Simulation summary

NiS2 [C2/m] by DFT (PBE) => conventional cell volume (Z = 4) 292.6 Å³
Mg2YNbO6 [Cc, #9] by DFT (r2SCAN) => unit cell volume (Z = 4) 517.9 Å³, volume per atom 12.95 Å³
EuBe2Ge2 [I4/mmm, #139] by DFT (r2SCAN) => volume of the unit cell (10 atoms) 163.6 Å³, volume per atom 16.36 Å³
SnSi3 [P3m1, #156] by PET-OMAD-S (machine-learned potential) => unit cell volume 93.00 Å³, number of formula units Z 1
Sr3Cu2Sc2O5S2 [I4/mmm, #139] by DFT (PBE) => unit cell volume 438.5 Å³, number of atoms in the cell 28
CuFe5O8 [F-43m, #216] by DFT (r2SCAN) => cell volume 591.4 Å³, number of atoms in the cell 56
SrCaHf2O6 [P4/mmm] by DFT (PBEsol) => volume of the conventional unit cell 137.7 Å³, number of formula units Z 1
AgCoIn2Bi2 [F222, #22] by hybrid DFT (HSE06) (remark: doubtful: it relaxed to a cell whose proportions differ from the given one's by over 8%) => volume of the conventional unit cell (Z = 4) 573.9 Å³
MgZnBe2Te4 [I-4, #82] by HSEsol => unit cell volume 413.6 Å³, number of formula units Z 2
Ga8P3As3Sb2 [Pm, #6] by DFT (r2SCAN) => conventional cell volume 371.1 Å³, number of atoms in the cell 16, volume per atom 23.20 Å³
copper(I) nitrate [R-3c, #167] by DFT (r2SCAN) => unit-cell volume (hexagonal axes, Z = 6) 297.3 Å³
NdReB2 [Pnma] by DFT (PBE) => cell volume V (16 atoms) 216.6 Å³, volume per atom 13.54 Å³
FePt2Ni6 [C2/m, #12] by DFT (PBEsol) => volume of the unit cell 209.7 Å³, number of formula units Z 2
Na2TiO3 [C2/c, #15] by DFT (PBEsol) => volume of the conventional unit cell (Z = 4) 318.2 Å³
CsNaO [R-3m, #166] by rev-vdW-DF2 => unit-cell volume (hexagonal axes) 421.4 Å³, number of formula units Z 6, volume per atom 23.41 Å³
Ag2MnI4 [I-42m, #121] by r²SCAN+U+rVV10 => volume of the unit cell (14 atoms) 504.7 Å³
MnZn4S5 [P3m1, #156] by SevenNet-l3i5 (machine-learned potential) => cell volume V (20 atoms) 413.0 Å³
IrNi2CuPtAl5 [Cm, #8] by MACE-MPA-0 (machine-learned potential) => cell volume V 288.1 Å³, number of atoms in the cell 20
Hg5Se4Te [R3m, #160] by DFT (r2SCAN) => unit-cell volume (hexagonal axes) 925.2 Å³, number of atoms in the cell 30
MgZnHf2N4 [C2] by SevenNet-0+D3(BJ) (machine-learned potential) => conventional cell volume 221.3 Å³, number of formula units Z 2
L12 HfPt3 [Pm-3m, #221] by hybrid DFT (HSE06) => unit-cell volume 63.66 Å³, number of atoms in the cell 4
IrCu3 [P63/mcm, #193] by DFT (r2SCAN) => unit cell volume 296.6 Å³, number of atoms in the cell 24
HfW2N2 [Immm, #71] by hybrid DFT (HSE06) => unit cell volume 118.4 Å³, number of atoms in the cell 10
FrCuO2 [Cmcm, #63] by DFT (PBEsol) => unit cell volume (Z = 4) 357.8 Å³, volume per atom 22.36 Å³